First-principles data

At the r2SCAN shifted to the HSE06 gap level, CaAl2Si6O16·5H2O (space group P21) shows a direct absorption edge (α = 1 μm⁻¹) of 7.73 eV, a calculated blueshift of the absorption onset from the bandgap of 0.64 eV, a direct absorption edge (α = 10 μm⁻¹) of 8.87 eV, a linear absorption coefficient (direct transitions, 589 nm) of 0.00 per μm and a theoretical maximum power conversion efficiency of a 0.5 μm thick solar cell from direct absorption of 0.0 %. According to DFT (r2SCAN), PtRhNb (space group Cmcm) (remark: metallic, and in good metals electrons carry most of the heat) has a B/G of 2.61, a longitudinal wave speed cL of 5.17 km s⁻¹, a speed of sound (transverse waves) of 2.60 km s⁻¹, an average sound velocity of 2.92 km s⁻¹, a Debye characteristic temperature of 348 K and a κL,min of 0.93 W/(m K). According to r2SCAN+rVV10, SrAu2Te2 (space group I41/amd) has an energy above the convex hull of 125 meV/atom, a cohesive energy of 3.64 eV per atom, a mass per unit volume of 7.82 g/cm3 and a formation energy with SOC of -0.694 eV per atom. According to HSE06+BSE, YScSe2O6F2 (space group Pm) (+1.6% biaxial strain in the (010) plane, other dimensions held) has a binding energy of the lowest zero-momentum exciton of 1.315 eV, an energy of the first bright exciton of 4.056 eV and a refractive index at λ = 589 nm from the Bethe–Salpeter equation of 1.894. According to DFT (r2SCAN), Sn3Ga2Sr3 (space group Cmcm) has an enthalpy of formation of -0.59 eV per atom. According to DFT (PBEsol), Ta2V4FeIr (space group Pm) (+1% uniaxial strain along [010], other dimensions held) has an electronic density of states near the Fermi level (within about 0.2 eV) of 0.709 states/eV per atom, an energy relative to the unstrained structure of 2.032 meV/atom and an applied uniaxial stress (σ > 0 for tension) of 4.485 GPa. At the DFT (r2SCAN) level, alpha-GeTe (space group R3m) (+3% shear strain between [1-100] and [11-20]) shows an energy relative to the unstrained structure of 2.893 meV/atom and a shear component of the stress tensor of 1.104 GPa. According to DFT (r2SCAN), charge-disproportionated FeCaO3(001) (terminated by half a layer of O over CaO) has a work function of 4.68 eV. According to DFT-LDA, FeSb2(001) (space group Pnnm) (7.8 Å film) (remark: doubtful) has a work function of 4.52 eV. At the hybrid DFT (HSE06) level, NbCuO3 (space group C2/m) shows an optical birefringence at a wavelength of 193 nm based on the HSE06 electronic structure of 0.162 and an index of refraction at λ = 193 nm (HSE06) of 2.32. According to DFT (r2SCAN), neutral H_i in ZnCs2F5 (space group P4/mmm) (32-atom cell, from the pure elements) has a formation enthalpy of -3.13 eV. According to r2SCAN+U, GaIn2CeI6 (space group R3) has a NN Ce–I separation of 3.14 Å, a NN Ga–I separation of 3.25 Å and a NN In–I separation of 3.46 Å.